Calculated properties

compound; space group; system; method; remark; result
orthorhombic Tc2Mo2Ti3 (171); Cmcm, orthorhombic; -; r²SCAN; -; surface energy σ 2.57 J/m²
monoclinic AuSbO3; C2/m, monoclinic; C_O, site 8j at 0.13 0.19 0.33, in equilibrium with the phases into which the crystal would decompose; r²SCAN with HSE06 band edges; "further charges may be stable; The perfect crystal gains by a distortion that a defect or a carrier set off in another calculation, so it is probably unstable at 0 K, and these numbers are for the undistorted form"; formation energy ΔEf with the Fermi level at the center of the bandgap 8.61 eV
monoclinic LuCs2P2S7; C2, monoclinic; -; r²SCAN+rVV10; -; "electric field gradient (EFG) Vzz at lutetium nuclei -12.8 ×10²¹ V/m²; lutetium electric field gradient (EFG) asymmetry parameter 0.48; Lu quadrupolar coupling constant CQ (absolute value) 1076 MHz; highest zero-field quadrupole resonance frequency of the Lu nuclei 225 MHz"
hexagonal RhHo2Si3; P63/mmc, hexagonal; -; r²SCAN; metallic, and in good metals electrons carry most of the heat; "electron thermal conductivity ke at room temperature (WF law) 22 W/m-K; Pugh's ductility index (B/G) 1.48; longitudinal elastic wave velocity (vl) 5.36 km/s; S-wave velocity VS 3.20 km/s; average elastic wave velocity vm 3.54 km/s; T_Debye 397 K; κ_min 0.93 W/m-K"
Na2Ca2(CO3)3; Amm2; electrons; r²SCAN+SOC; -; "300 K Seebeck coefficient when doped to 1e+18 carriers per cubic centimeter -456 μV K⁻¹; 300 K Seebeck coefficient when doped to 1e+19 carriers per cubic centimeter -261 μV K⁻¹; 300 K Seebeck coefficient when doped to 1e+20 carriers per cubic centimeter -97 μV K⁻¹; 300 K Seebeck coefficient when doped to 1e+21 carriers per cubic centimeter -20 μV K⁻¹"
tetragonal HgNa2O2; I4/mmm, tetragonal; -; r²SCAN with spin-orbit coupling; -; "r2SCAN Rashba fraction of the CBM spin texture 0.00 %; valley splitting at the valence band maximum (r2SCAN) 0.000 meV"
RhAg2Ga8; C2/m; -; r²SCAN; -; worst-axis resistivity scaling figure of merit ρ0 × λ 25.5 ×10⁻¹⁶ Ω m²
pyrite-type GeN2; -; +0.5% biaxial strain in the (001) plane; r²SCAN; -; "frequency of the lowest Γ-point optical mode (negative values denote imaginary frequencies) 223.8 cm-1; average ε∞ 6.769; mean long-wavelength refractive index 2.602"
CaY3Zn4; P4/mmm; -; r²SCAN; -; worst-axis resistivity scaling figure of merit ρ0 × λ 18.8 ×10⁻¹⁶ Ω m²
2H-WSe2; -; nearest-neighbor Nb_W–H_i pair; HSE; shallow levels aren't counted; only thermodynamically stable charge state 0 e
cubic Ti3Te (111); Pm-3m, cubic; 14.1 Å film; HSE; -; calculated bandgap energy 0.00 eV
tetragonal ZrCs2IBr5; I4mm, tetragonal; -; r²SCAN+rVV10 shifted to the HSE06 gap; -; "refractive index n (λ → ∞) 1.95; electronic part of the relative permittivity (εel) 3.80; index of refraction n for 589 nm light 2.03; birefringence in the long-wavelength limit 0.033; optical birefringence at 589 nm 0.051; Abbe coefficient 14"
monoclinic SmTl3Sb2Se6; C2/m, monoclinic; -; r²SCAN+rVV10; -; "electric field gradient (EFG) Vzz at antimony nuclei -1.96 ×10²¹ V/m²; antimony electric field gradient (EFG) asymmetry parameter 0.20; Sb quadrupolar coupling constant CQ (absolute value) 25.8 MHz; highest zero-field quadrupole resonance frequency of the Sb nuclei 7.67 MHz"
Cu3Au-type SnNi3; -; -; PBEsol+SOC; -; "TCR at room temperature 0.36 % per K; ρ(77 K) 5.0 μΩ cm; 8 nm wire resistivity at room temperature along the best of three axes 79 μΩ cm; current-weighted electron mean free path at room temperature 19 nm; transport relaxation time τtr (Drude model, 300 K) 51 fs; electron thermal conductivity ke at room temperature (WF law) 22 W/m-K"
trigonal Al2Mn3MoC2; P3m1, trigonal; double counting: fixed, bands: r2scan, kelvin: 600; r²SCAN+DMFT at 600 K with a fixed double counting, paramagnetic; -; "gap in the paramagnetic DMFT spectral function 0.0 eV; largest dynamically screened local magnetic moment along a single axis in the paramagnetic phase (DMFT) 1.56 μB; largest instantaneous local magnetic moment along one axis from DMFT 2.39 μB"
MgBeGe2As4; I-4; -; r²SCAN; -; "elastic tensor component C33 106.8 GPa; elastic tensor component C44 50.84 GPa; Γ-point frequency of the computational cell's topmost phonon branch 474.9 cm-1; polycrystalline Poisson's ratio ν (Hill average) 0.254; longitudinal sound velocity vl (polycrystalline) 5.168 km/s; shear sound speed (polycrystalline) 2.970 km/s"